Al3BC3 (space group P63cm, no. 185) was studied in r²SCAN, where its maximum phonon wavenumber equals 1675 cm⁻¹, its mean vibrational frequency equals 546 cm⁻¹, its equivalent Debye temperature for the first phonon frequency moment equals 1048 K, its largest phonon band gap equals 435 cm⁻¹, its zero-point vibrational energy (ZPVE) equals 101.6 meV atom⁻¹ and its cv at 298 K equals 0.830 J g⁻¹ K⁻¹. In experiments on SrY2O4 (Pnma), the Debye temperature is 471 K (ceramic, from elastic constants, 98.8% dense, sound velocity). SrY2O4 (space group Fd-3m) was studied in r²SCAN, where its maximum phonon wavenumber equals 569 cm⁻¹, its highest long-wavelength LO phonon frequency ωLO equals 569 cm⁻¹, its mean vibrational frequency equals 294 cm⁻¹, its equivalent Debye temperature for the first phonon frequency moment equals 563 K, its largest phonon band gap equals 53 cm⁻¹ and its zero-point vibrational energy (ZPVE) equals 54.6 meV atom⁻¹. LiTlO2 (space group I41/amd, no. 141) was studied in r²SCAN, where its maximum phonon wavenumber equals 553 cm⁻¹, its highest long-wavelength LO phonon frequency ωLO equals 552 cm⁻¹, its mean vibrational frequency equals 237 cm⁻¹, its equivalent Debye temperature for the first phonon frequency moment equals 454 K, its largest phonon band gap equals 0 cm⁻¹ and its zero-point vibrational energy (ZPVE) equals 44.0 meV atom⁻¹. ordered ZrSe0.5S1.5 (space group Pmn21, no. 31) was studied in r2SCAN+rVV10, where its maximum phonon wavenumber equals 339 cm⁻¹, its mean vibrational frequency equals 201 cm⁻¹, its equivalent Debye temperature for the first phonon frequency moment equals 385 K, its largest phonon band gap equals 0 cm⁻¹, its zero-point vibrational energy (ZPVE) equals 37.3 meV atom⁻¹ and its cv at 298 K equals 0.383 J g⁻¹ K⁻¹. Cr2(PO4)3 (space group R-3c, no. 167) was studied in r2SCAN+U (remark: may be too low, without LO-TO splitting), where its maximum phonon wavenumber equals 1062 cm⁻¹. gold monosulfide (space group C2/m, no. 12) was studied in r2SCAN+rVV10, where its maximum phonon wavenumber equals 362 cm⁻¹, its mean vibrational frequency equals 196 cm⁻¹, its equivalent Debye temperature for the first phonon frequency moment equals 376 K, its largest phonon band gap equals 95 cm⁻¹, its zero-point vibrational energy (ZPVE) equals 36.5 meV atom⁻¹ and its cv at 298 K equals 0.197 J g⁻¹ K⁻¹. Within r²SCAN, Pb2As3O6Br (space group P21/m, no. 11) is found to have a maximum phonon wavenumber of 787 cm⁻¹, a highest long-wavelength LO phonon frequency ωLO of 784 cm⁻¹, a mean vibrational frequency of 280 cm⁻¹, an equivalent Debye temperature for the first phonon frequency moment of 537 K, a largest phonon band gap of 54 cm⁻¹ and a zero-point vibrational energy (ZPVE) of 52.1 meV atom⁻¹. Sr2OsH6 (space group Fm-3m, no. 225) was studied in r²SCAN, where its maximum phonon wavenumber equals 1909 cm⁻¹, its mean vibrational frequency equals 760 cm⁻¹, its equivalent Debye temperature for the first phonon frequency moment equals 1459 K, its largest phonon band gap equals 720 cm⁻¹, its zero-point vibrational energy (ZPVE) equals 141.4 meV atom⁻¹ and its cv at 298 K equals 0.301 J g⁻¹ K⁻¹.